Calculations on ilmenite-type zinc metagermanate with r²SCAN yield a hole Fröhlich polaron binding energy of 300 meV and an electron Fröhlich polaron binding energy of 90 meV. With r²SCAN, we obtain for CeHf₃O₈ in P1̄, #2 a hole Fröhlich polaron binding energy of 287 meV. Calculations on PtGeSe in Pca2₁, #29 with r²SCAN yield a hole Fröhlich polaron binding energy of 4 meV and an electron Fröhlich polaron binding energy of 3 meV. Calculations on AuP in Imma, #74 with r²SCAN yield a hole Fröhlich polaron binding energy of 0.3 meV and an electron Fröhlich polaron binding energy of 0.3 meV. With r²SCAN, we obtain for CdCN2 in R-3m a hole Fröhlich polaron binding energy of 132 meV and an electron Fröhlich polaron binding energy of 106 meV. With r²SCAN, we obtain for YBi(PO₄)₂ in I4̄m2, #119 a hole Fröhlich polaron binding energy of 212 meV and an electron Fröhlich polaron binding energy of 216 meV.